* La2Ta3O8S2 [Pnnm], O vacancy, site 4g at 0.13 0.55 0, in the growth that favours it most: r2SCAN with HSE06 band edges (remark: further charges may be stable) formation energy with Fermi level at valence band top (charge 0) 1.86 eV
* Ru(0001)/Ca3PN(100) interface, coincidence cell 3: r2SCAN+rVV10 shortest distance across 2.08 Å, interface dipole 2.37 eV
* PtLiSb [P63/mmc]: LDA shear modulus 25 GPa, Young's modulus 69 GPa
* AuRb3I2 [I4/mmm]: HSE lowest optical phonon at the zone centre (negative if imaginary) 19.40 cm⁻¹
* RhCuO2 [P63/mmc], at T = 300 K: r²SCAN lattice thermal conductivity 87 W/(m K), isotopically pure lattice thermal conductivity 91 W/(m K), lattice thermal conductivity in 100 nm grains 35 W/(m K), lattice thermal diffusivity 33 mm²/s, isochoric heat capacity 2.65 MJ/(m³ K), heat capacity weighted anharmonic linewidth percent of frequency 0.36
* Al10Rh2Y [Cmcm]: r²SCAN permittivity at 633 nm (ε1) 0.50, permittivity at 633 nm (ε2) 35
* Ag2CO3 [P21/m]: r2SCAN with spin–orbit coupling (remark: The undoped crystal's own electrons and holes change the coefficient by 10 μV/K or more up to 10¹⁸ per cm³ at 600 K and up to 10¹⁹ at 900 K, and the second set's often at heavier doping and lower temperature too. Those values hang on the gap, and on giving electrons and holes the same relaxation time. r2SCAN usually makes a gap too narrow. HSE06 gives these bands a gap of 1.87 eV) undoped Seebeck coefficient (best conducting, 600 K) -243 μV/K, undoped Seebeck coefficient (best conducting, 900 K) -166 μV/K, undoped Seebeck coefficient (second, 600 K) 139 μV/K, undoped Seebeck coefficient (second, 900 K) 101 μV/K
* NbTi2InB [P4/mmm], on the lattice of HfTi2InB: r²SCAN resistivity times mean free path, ρλ (along c) 10.86 10⁻¹⁶ Ω m²
* HfN(100)/ZrIr3(100) interface: r2SCAN+rVV10 shortest distance across 2.32 Å, contact potential -2.29 eV
* FeP3N6 [P-1]: r2SCAN+rVV10 largest atomic moment 3.61 μB, magnetisation 0.00 T, lead of parallel spins over the best other order -61 meV per magnetic atom
* CuZrGeAs(001) surface [P4/nmm], terminated by 2 Cu, with As beneath: r²SCAN work function 4.78 eV
* AgPtB [R-3m]: r²SCAN mean interband ε2 from 800 to 2500 nm 37
* Li2MgSiSe4 [I-42m]: r²SCAN volume 23.3 Å³ per atom
* V2CrS6 [P2/c]: r2SCAN+rVV10 bulk modulus 36 GPa
* barium aluminum niobate [P63mc]: HSE theoretical band gap 4.29 eV
* RaRhCuH6 [P63/m]: r²SCAN volume 11.5 Å³ per atom
* Ba5As3H [P63/mcm]: r2SCAN+rVV10 field gradient Vzz (As) 6.14 ×10²¹ V/m², field gradient's asymmetry (As) 0.13, quadrupole coupling size (As) 46.2 MHz, highest NQR line (As) 23.1 MHz, field gradient Vzz (H) 0.034 ×10²¹ V/m², field gradient's asymmetry (H) 0.00
* MoIr5Ga4 [P4/mmm]: r²SCAN bulk modulus 262 GPa
* amorphous Al0.55Zr0.25Ba0.2O1.246N0.186: r2SCAN with HSE06's shift (remark: a learned potential made the glass) theoretical Tauc gap 4.317 eV, refractive index at 633 nm 1.894
* RuLaBa2O6 [R-3], neutral Ba vacancy defect, 30-atom supercell, referenced to the pure elements: SevenNet-l3i5 (machine-learned potential) (remark: not the ground state) defect formation energy 6.23 eV
* PdSnTe4 [P2/m]: r2SCAN+rVV10 bulk modulus 55 GPa
* TiCo2Si2 [I4/mmm]: PET-OMat-S (machine-learned potential) shear modulus (Hill average) 74.62 GPa, Young's modulus (Hill average) 195.9 GPa, elastic constant C11 248.8 GPa, elastic constant C12 135.7 GPa, elastic constant C13 124.8 GPa, elastic constant C33 302.0 GPa
* Zn6Cu5Mn [Immm]: r²SCAN magnetisation 0.30 T, spin polarisation at Fermi level -13 %
* Al2TlIn2Sb5 [Imm2]: PET-OMat-S (machine-learned potential) energy of formation -0.07 eV per atom
* Ba2CuGe2O7 [P-421m]: r²SCAN net moment 0.00 μB per atom
* Al2Cu3Zr3 [P63/mcm]: r²SCAN resistivity times mean free path along worst axis 26.6 ×10⁻¹⁶ Ω m²
* molybdenite (molybdenum disulfide) [P63/mmc], Ni in an interstitial position: r2SCAN+rVV10 with HSE06 band edges (remark: further charges may be stable) transition level above valence band (+1/0) 0.16 eV, transition level below conduction band (+1/0) 1.31 eV
* Zr4Ti5N10 [C2/m], no spin: r²SCAN volume 11.0 Å³ per atom
* VK3O3S [P21/m], K vacancy defect, 2e site (0.72, 0.25, 0.22): r2SCAN with HSE06 band edges (remark: further charges may be stable) zero phonon line (electron capture at charge 0) 3.21 eV, relaxation energy (electron capture at charge 0) 0.75 eV, mean phonon energy (electron capture at charge 0) 49 meV, lower bound on the Huang Rhys factor (electron capture at charge 0) 15.2, classical barrier to nonradiative capture (electron capture at charge 0) 2.03 eV, emission peak if radiative (electron capture at charge 0) 2.46 eV
* ZnMoTi3 [I4mm]: r²SCAN volume 16.0 Å³ per atom
* InAu2GeTe4 [I-4]: r2SCAN+rVV10 wavelength (dip in reflectance) 450 nm, reflectance (dip in reflectance) 35 %
* K4CuPu3O12 [I4/mmm]: r2SCAN+U energy above hull 89 meV/atom, density 6.50 g/cm³